formula & symmetry & case & method & remark & result & experiment \\
\hline
tetragonal Cd2GeSiAs4 & I-4 & holes & r2SCAN with spin–orbit coupling & The undoped crystal's own electrons and holes change the coefficient by 10 μV/K or more up to 10¹⁸ per cm³ at 900 K, and the second set's often at heavier doping and lower temperature too. Those values hang on the gap, and on giving electrons and holes the same relaxation time. r2SCAN usually makes a gap too narrow. HSE06 gives these bands a gap of 1.01 eV & peak τ-scaled power factor σS²/τ at room temperature 8.6 ×10¹⁰ W/(m K² s); peak τ-scaled power factor σS²/τ at 600 K 30 ×10¹⁰ W/(m K² s); peak τ-scaled power factor σS²/τ at 900 K 52 ×10¹⁰ W/(m K² s) & - \\
orthorhombic Hf5Al & Cmmm & - & hybrid DFT (HSE06) & - & ΔEf -0.09 eV per atom & - \\
Ni2CuIn & P4/mmm & - & BLYP & - & volume per atom 14.2 Å3/atom & - \\
cubic Ta6RhIr & Pm-3 & - & DFT (r2SCAN) & - & unscreened Drude plasma energy 3.76 eV; lowest plasmon energy 23.16 eV; total solar absorptance of an opaque surface 36 %; visible light transmittance of a 10 nm film 10 %; average interband ε₂ between 800 and 2500 nm 55 & - \\
cubic Mg2PdAu & Fm-3m & - & DFT (r2SCAN) & - & elastic modulus c11 118 GPa; elastic modulus c12 90.7 GPa; elastic modulus c44 60.6 GPa & - \\
monoclinic HgCrSeO6 & C2 & - & DFT (r2SCAN) & - & Se–O nearest-neighbor distance 1.79 angstrom; Cr–O nearest-neighbor distance 1.82 angstrom; Hg–O nearest-neighbor distance 2.29 angstrom & - \\
triclinic SbSeS5 & P1 & conduction-band electrons & HSE06 with spin–orbit coupling & - & S (900 K, doping 1e+18 cm⁻³) -652 μV K⁻¹; S (900 K, doping 1e+19 cm⁻³) -453 μV K⁻¹; S (900 K, doping 1e+20 cm⁻³) -256 μV K⁻¹; S (900 K, doping 1e+21 cm⁻³) -65 μV K⁻¹ & - \\
Fm-3m YSe(100) deposited on P3_121 Te(10-10) & - & - & r2SCAN+rVV10 & this method failed a lab check: work of separation & work of separation 1.41 J m⁻² & - \\
triclinic MoN2F4 & P-1 & - & optB88-vdW & - & net spin moment 0.29 μ_B/atom & - \\
triclinic Bi3W2SbO12 & P1 & - & r2SCAN+rVV10, without spin-orbit coupling, averaged at 300 K, over all directions & - & direction-averaged hole mass 2.93 mₑ & - \\
monoclinic SrLa5Te6 & C2/m & - & r2SCAN+rVV10 & - & density of states at the Fermi level with spin-orbit coupling 0.58 per eV per atom & - \\
two-layer pseudowollastonite (CaSiO3) & - & -1.2% strain applied along the [001] axis & DFT (r2SCAN) & - & lowest zone-centre optic mode frequency (negative when imaginary) 73.96 1/cm; mean clamped-ion dielectric constant 2.717; long-wavelength index of refraction (isotropic average) 1.648 & unstrained CaSiO3 (α, pseudowollastonite, C2/c): refractive index = 1.615 \\